Rb3NiO3 (P42nm) by r2SCAN → unit cell volume (14 atoms) 326.6 Å³
Zn2MgSe3 (P3m1, trigonal) by PET-OMAD-S (machine-learned potential) → unit cell volume (Z = 1) 141.5 Å³
CdHg3Sn2Si2P8 (C2) by r2SCAN → unit cell volume 748.5 Å³, number of formula units Z 2, volume per atom 23.39 Å³
delafossite LuAgO2 (R-3m) by HSE06 → unit cell volume (hexagonal axes, Z = 3) 189.8 Å³
PtReHf2 (P4/mmm, tetragonal) by PBEsol → unit cell volume 69.43 Å³, number of formula units Z 1, volume per atom 17.36 Å³
AgCaSb (P6_3/mmc, hexagonal) by r2SCAN+rVV10 → unit cell volume 151.5 Å³, number of atoms in the cell 6, volume per atom 25.25 Å³
Ag2SiS3 (Cmc21) by r2SCAN → unit cell volume 511.2 Å³, number of formula units Z 4
Ir2CaGe2 (I4/mmm, tetragonal) by MACE-MPA-0 (machine-learned potential) → unit cell volume 183.1 Å³, number of formula units Z 2
HfO (P-62m, hexagonal) by PBEsol → unit cell volume 73.49 Å³, number of atoms in the cell 6, volume per atom 12.25 Å³
Cu4SrAs2 (R-3m, rhombohedral) by r2SCAN → unit cell volume (hexagonal axes) 353.4 Å³, number of formula units Z 3
AlMg3 (Fmmm, orthorhombic) by PET-MAD-S 1.6 (machine-learned potential) → unit cell volume 329.5 Å³, number of atoms in the cell 16, volume per atom 20.59 Å³
Y2LiBCl2 (P-3m1, trigonal) by r2SCAN → unit cell volume (Z = 1) 122.0 Å³
α-ErLiO2 by rigid-ion Morse (force field) (remark: doubtful: it relaxed to a cell whose proportions differ from the given one's by over 8%) → unit cell volume 187.5 Å³, number of atoms in the cell 16, volume per atom 11.72 Å³
Cu4ScMg (F-43m, cubic) by r2SCAN-L → unit cell volume 348.0 Å³, number of formula units Z 4
ScAlF6 (Fm-3m) by PBEsol → unit cell volume (32 atoms) 444.7 Å³
CuSbTe2 (P-4m2, tetragonal) by SevenNet-0 (machine-learned potential) → unit cell volume 132.3 Å³, number of formula units Z 1
AlSiNSeF2 (Cc, monoclinic) by r2SCAN+rVV10 → unit cell volume (Z = 8) 707.0 Å³
TiAu9 (C2/m) by PET-OMat-S (machine-learned potential) → unit cell volume 353.6 Å³, number of formula units Z 2, volume per atom 17.68 Å³
V5Cu (Cmmm) by MACE-MPA-0 (machine-learned potential) → unit cell volume 156.2 Å³, number of formula units Z 2
MnSrO3 (Pm-3m, cubic) by r2SCAN → unit cell volume 54.50 Å³, number of formula units Z 1
Al2VTi (I4/mmm, tetragonal) by PET-MAD-S 1.6 (machine-learned potential) → unit cell volume 122.2 Å³, number of formula units Z 2
SnNi2O4 (Fd-3m, cubic) by r2SCAN → unit cell volume 621.5 Å³, number of atoms in the cell 56
C6H17SbN2O5 (P-1, triclinic) by rVV10 → unit cell volume 537.0 Å³, number of atoms in the cell 62, volume per atom 8.662 Å³
Mn2Hg2CdO5 (R3m, rhombohedral) by PBEsol → unit cell volume (hexagonal axes) 448.8 Å³, number of formula units Z 3
ZnHg2MgS4 (I-42m, tetragonal) by PBEsol0+SOC → unit cell volume (16 atoms) 361.8 Å³
Al4PAs2Sb (P-42m, tetragonal) by PBE → unit cell volume 195.1 Å³, number of formula units Z 1, volume per atom 24.39 Å³
SrGe2Si2O7 (R-3, rhombohedral) by r2SCAN → unit cell volume (hexagonal axes) 512.6 Å³, number of formula units Z 3
W8Al3B (P422) by MS1 → unit cell volume (12 atoms) 172.6 Å³
Co2Ti2Y (I4/mmm, tetragonal) by r2SCAN → unit cell volume 167.3 Å³, number of formula units Z 2
GaInMn3As4 (P2_1/m, monoclinic) by r2SCAN+rVV10 → unit cell volume (Z = 4) 698.0 Å³
VCdAg2Te4 (I-42m, tetragonal) by r2SCAN → unit cell volume 510.1 Å³, number of formula units Z 2
TiTa2Nb3N6 (P3m1) by r2SCAN+D3(BJ) → unit cell volume (Z = 1) 126.4 Å³